compound & space group & method & result \\
\hline
monoclinic Ba$_2$Pd$_2$Ga$_3$ & C2/m & r²SCAN & unit-cell volume (Z = 2) 334.6 Å³ \\
Zr3TeO8 & P21 & r²SCAN & cell volume V (Z = 2) 298.3 Å³; volume per atom 12.43 Å³ \\
Ga4Al3Sb3As4 & R3m & PBE & conventional cell volume (hexagonal axes, Z = 3) 1109 Å³ \\
monoclinic Cs$_2$Sb$_4$O$_{11}$ & C2/m & r²SCAN & volume of the conventional unit cell 1104 Å³; number of atoms in the cell 68 \\
Ga$_{4}$InAlN$_{6}$ & Cm, no. 8 & GFN1-xTB (tight binding) & unit cell volume 322.8 Å³; number of formula units Z 2 \\
tetragonal ZnSn$_3$O$_4$ & P4mm & rev-vdW-DF2 & unit-cell volume (Z = 1) 141.6 Å³; volume per atom 17.70 Å³ \\
tetragonal HfZnGe$_2$ & P4/nmm & r²SCAN & unit cell volume 135.2 Å³; number of formula units Z 2 \\
triclinic BaLa$_7$Mg$_5$Nb$_3$O$_{24}$ & P1 & HSE06 & cell volume (Z = 1) 506.8 Å³ \\